Calculated properties

Within DFT (r2SCAN), BaGa₃Al in I4mm is found to have a convex hull distance ΔE_hull of 18 meV per atom, a cohesive energy Ec of 3.28 eV per atom, a total density of states (TDOS) at EF of 0.26 per eV per atom, a γ_band of 3.10 mJ/(mol K²) and a crystallographic density Dx of 5.47 g/cm3.